DFT results

DFT (PBEsol) predicts that AlC2Mo4Sn (space group P-6m2) has a unit cell volume (Z = 1) of 110.3 Å³ and a volume per atom of 13.79 Å³.
MACE-MPA-0 (machine-learned potential) predicts that Co11Hf9 (space group I4/m) has a unit cell volume (Z = 2) of 601.2 Å³.
r²SCAN+rVV10 gives AtLuTe (space group Pmmn) a cell volume (Z = 2) of 225.3 Å³.
r2SCAN meta-GGA predicts that Co2Ge2Nb (space group I4/mmm) has a volume of the conventional unit cell (10 atoms) of 136.9 Å³ and a volume per atom of 13.69 Å³.
WC gives AlMg2O6V (space group R3) a unit-cell volume (hexagonal axes, Z = 3) of 292.4 Å³ and a volume per atom of 9.746 Å³.
DFT (PBEsol) gives Pb4TeS3 (space group Pm-3m) a unit-cell volume (8 atoms) of 221.7 Å³.
rev-vdW-DF2 predicts that CoI4Ni (space group C2/m) has a cell volume V (Z = 2) of 332.2 Å³.
r2SCAN meta-GGA gives Au7Hf2Y (space group P4/mmm) a unit cell volume (Z = 1) of 190.3 Å³ and a volume per atom of 19.03 Å³.
MACE-MPA-0 (machine-learned potential) gives AlGa2N4Y (space group Pm) a unit-cell volume (Z = 1) of 103.4 Å³.
HSE06 hybrid DFT gives HgLaPd2Zn (space group F222) a conventional cell volume (Z = 4) of 422.1 Å³ and a volume per atom of 21.11 Å³.
PET-OMAD-S (machine-learned potential) predicts that MoPtSi4Ti2 (space group Pm) has a volume of the conventional unit cell of 114.7 Å³ and a number of atoms in the cell of 8.
MACE-MPA-0 (machine-learned potential) predicts that Ni2PdSc3 (space group P4/mmm) has a cell volume (6 atoms) of 100.0 Å³ and a volume per atom of 16.67 Å³.
PET-MAD-S 1.6 (machine-learned potential) gives KInS (space group Cmcm) a unit-cell volume of 344.1 Å³, a number of atoms in the cell of 12 and a volume per atom of 28.68 Å³.
DFT-LDA predicts that AlGaSb2 (space group P-4m2) has a volume of the unit cell of 112.4 Å³ and a number of atoms in the cell of 4.
PET-OMat-S (machine-learned potential) predicts that NiPd3 (space group P4/nmm) has a cell volume V (Z = 2) of 113.7 Å³.
HSE06 hybrid DFT predicts that Ga2Li2S3Se (space group C2) has a unit cell volume of 332.3 Å³, a number of formula units Z of 2 and a volume per atom of 20.77 Å³.
DFT (PBE) gives SrCa3Hg2Sn2 (space group P-4m2) a volume of the conventional unit cell (8 atoms) of 236.9 Å³ and a volume per atom of 29.62 Å³.
DFT (PBEsol) gives AgGaHfPd (space group F-43m) a volume of the conventional unit cell (16 atoms) of 264.4 Å³.
r²SCAN+rVV10 gives Ag2BGaO4 (space group Pc) a cell volume V of 178.7 Å³, a number of formula units Z of 2 and a volume per atom of 11.17 Å³.
r2SCAN meta-GGA predicts that F6FeKLiTl (space group F-43m) has a unit cell volume of 535.6 Å³ and a number of atoms in the cell of 40.
PET-MAD-S 1.6 (machine-learned potential) predicts that F3InNb (space group Pm-3m) has a unit cell volume of 82.08 Å³, a number of atoms in the cell of 5 and a volume per atom of 16.42 Å³.
HSE06 hybrid DFT gives IPZn2 (space group I-42d) a cell volume (Z = 4) of 420.2 Å³.
HSE06 hybrid DFT gives CaO3Ti (space group R-3) a cell volume (hexagonal axes, 30 atoms) of 361.8 Å³ and a volume per atom of 12.06 Å³.
PET-OMAD-S (machine-learned potential) predicts that GeSiTi2 (space group C2/m) has a volume of the unit cell (8 atoms) of 118.5 Å³ and a volume per atom of 14.82 Å³.
DFT (PBEsol) gives AsCuLaSb (space group P4/nmm) a volume of the unit cell of 176.2 Å³ and a number of formula units Z of 2.
DFT (PBEsol) gives AgSSeY (space group P3m1) a conventional cell volume of 284.1 Å³, a number of atoms in the cell of 12 and a volume per atom of 23.68 Å³.
B3LYP predicts that AlCu16Ge7PrS32Zn7 (space group Cm) has a unit cell volume (128 atoms) of 2582 Å³.
PET-OMat-S+D3(BJ) (machine-learned potential) gives GaInS2 (space group R3m) a unit cell volume (hexagonal axes) of 285.3 Å³ and a number of atoms in the cell of 12.
r2SCAN meta-GGA gives BiO3Sc (space group R3m) a volume of the conventional unit cell (hexagonal axes, 15 atoms) of 220.2 Å³.
r2SCAN meta-GGA gives BaCuF6Li (space group P312) a unit cell volume (Z = 1) of 129.6 Å³ and a volume per atom of 14.40 Å³.
HSE03 gives AlC2Ti3 MAX phase a unit cell volume of 150.3 Å³ and a number of formula units Z of 2.
r2SCAN meta-GGA gives LaPdTl (space group P-62m) a cell volume of 221.6 Å³, a number of formula units Z of 3 and a volume per atom of 24.62 Å³.